{"compound": "MgZr3N", "space_group": "Pm-3m", "method": "r2SCAN", "minimum site-exchange energy of two unlike atoms [eV]": 1.29}
{"compound": "As1 Au1 Na2", "space_group": "Cmcm, orthorhombic", "system": "elements: metals", "method": "r2SCAN", "minimum site-exchange energy of two unlike atoms [eV]": 1.49}
{"compound": "La6BiSe3", "space_group": "P21/m", "method": "r2SCAN", "remark": "another defect is cheaper", "minimum site-exchange energy of two unlike atoms [eV]": 3.22}
{"compound": "orthorhombic lithium magnesium nitride", "method": "r2SCAN", "minimum site-exchange energy of two unlike atoms [eV]": 0.53}